First-principles data

With r2SCAN, we obtain for Ag₂PdCr₂S₆ (C2/m, No. 12) (300 K) a lattice thermal conductivity of 5.5 W/(m K), an isotopically pure lattice thermal conductivity of 5.6 W/(m K), a lattice thermal conductivity in 100 nm grains of 4.2 W/(m K), a lattice thermal diffusivity of 3.0 mm²/s, an isochoric heat capacity of 1.81 MJ/(m³ K) and a heat capacity weighted anharmonic linewidth percent of frequency of 2.9. Calculations on zinc-blende ZnPo (300 K) with r2SCAN+rVV10 yield a lattice thermal conductivity of 11 W/(m K), an isotopically pure lattice thermal conductivity of 11 W/(m K), a lattice thermal conductivity in 100 nm grains of 4.1 W/(m K), a lattice thermal diffusivity of 8.3 mm²/s, an isochoric heat capacity of 1.30 MJ/(m³ K) and a heat capacity weighted anharmonic linewidth percent of frequency of 0.96.